DFT results

* IrOs2Te6 (Pbca): r2SCAN, harmonic r2SCAN phonon entropy Sph(298 K) 318.6 J/(mol K), largest vibrational wavenumber at the Brillouin-zone centre (r2SCAN, LO shift omitted) 206 1/cm, largest imaginary phonon frequency (r2SCAN, given as negative, 0 if none) 0 1/cm, min. optical phonon freq. at Γ (DFT-r2SCAN, neg. if imag.) 42 1/cm, average phonon frequency ⟨ω⟩ calculated with r2SCAN 147 1/cm, zero-point energy (ZPE) calculated with r2SCAN 27.4 meV/atom
* AuBa2Co (R3m): PBEsol+DMFT γel 25.192 mJ/(mol K²)
* La3CuAu3 (Imm2): r2SCAN energy above the hull (EAH) 32 meV/atom, cohesive energy (E_coh) 4.45 eV per atom, density of states at the Fermi energy 0.81 per eV per atom, band value of the electronic specific heat coefficient 13.37 mJ/(mol K²), crystallographic density Dx 9.84 g/cm^3, formation enthalpy with spin-orbit coupling -0.766 eV per atom
* KN2Pu (R-3m): r2SCAN energy above the hull (EAH) 0.0 meV/atom, cohesive energy (E_coh) 4.33 eV per atom, density of states at the Fermi energy 0.36 per eV per atom, band value of the electronic specific heat coefficient 3.36 mJ/(mol K²), crystallographic density Dx 7.65 g/cm^3, formation enthalpy with spin-orbit coupling -0.951 eV per atom
* Co2MgNb (P4/mmm): PBEsol+DMFT γel 15.684 mJ/(mol K²)
* NbNi (Pmma): PBEsol+DMFT γel 6.926 mJ/(mol K²)
* AsMoP2Ta2 (Amm2): PBEsol+DMFT γel 7.974 mJ/(mol K²)
* Ca6PtTe2 (P-62m): r2SCAN+rVV10 energy above the hull (EAH) 104 meV/atom, cohesive energy (E_coh) 3.74 eV per atom, density of states at the Fermi energy 0.41 per eV per atom, band value of the electronic specific heat coefficient 8.64 mJ/(mol K²), crystallographic density Dx 4.30 g/cm^3, formation enthalpy with spin-orbit coupling -1.013 eV per atom
* MnP-type AsRh: r2SCAN heat capacity Cv at 50 K 13.8 J/(mol K), heat capacity Cv at 100 K 32.4 J/(mol K), heat capacity Cv at 200 K 44.2 J/(mol K), heat capacity Cv at 298 K 47.2 J/(mol K), heat capacity Cv at 600 K 49.2 J/(mol K), heat capacity Cv at 1000 K 49.6 J/(mol K)
* ErNi2Ge2 (I4/mmm): r2SCAN energy above the hull (EAH) 0.0 meV/atom, density of states at the Fermi energy 0.60 per eV per atom, band value of the electronic specific heat coefficient 7.00 mJ/(mol K²), crystallographic density Dx 9.15 g/cm^3
* La3NSi (Pnma): r2SCAN+rVV10 energy above the hull (EAH) 19 meV/atom, cohesive energy (E_coh) 5.45 eV per atom, density of states at the Fermi energy 0.83 per eV per atom, band value of the electronic specific heat coefficient 9.80 mJ/(mol K²), crystallographic density Dx 6.12 g/cm^3
* Al3Au2Hf2RhZr (Amm2): r2SCAN energy above the hull (EAH) 0.0 meV/atom, cohesive energy (E_coh) 5.40 eV per atom, density of states at the Fermi energy 0.41 per eV per atom, band value of the electronic specific heat coefficient 8.73 mJ/(mol K²), crystallographic density Dx 10.63 g/cm^3, formation enthalpy with spin-orbit coupling -0.828 eV per atom